RbKPdH₂ [I4mm]; DFT-r2SCAN; unit cell volume (10 atoms) 222.5 Å³
Y₄Ni₃PdAs₄ [Pmm2]; SevenNet-l3i5 (machine-learned potential); cell volume 228.8 Å³; number of formula units Z 1; volume per atom 19.07 Å³
h-zirconium ruthenium phosphide [P-62m]; revPBE; volume of the conventional unit cell 139.6 Å³; number of formula units Z 3
LuY3S4I4 [Cmm2]; r2SCAN+rVV10; volume of the conventional unit cell (24 atoms) 805.2 Å³; volume per atom 33.55 Å³
AlTaO4 [C2/m]; DFT-r2SCAN; unit cell volume 282.0 Å³; number of atoms in the cell 24
Cs2Ca4SiAs2 [P-3m1]; DFT-r2SCAN; unit cell volume (Z = 1) 331.3 Å³; volume per atom 36.81 Å³
Nb₄ZnC₂P [Amm2]; DFT-PBEsol; cell volume V (Z = 2) 220.6 Å³
TaWN₂ [P-6m2]; DFT-PBEsol; unit cell volume 41.35 Å³; number of formula units Z 1
cubic perovskite barium metastannate; DFT-PBEsol; unit cell volume (5 atoms) 70.18 Å³
LiMgN (lithium magnesium nitride) [P4/nmm]; rev-vdW-DF2; volume of the conventional unit cell 72.30 Å³; number of formula units Z 2; volume per atom 12.05 Å³
CdZn₅O₆ [P3m1]; DFT-r2SCAN; cell volume V 149.6 Å³; number of atoms in the cell 12; volume per atom 12.47 Å³
W₃Mo [Pm-3n]; r2SCAN+rVV10; unit-cell volume 127.7 Å³; number of formula units Z 2; volume per atom 15.96 Å³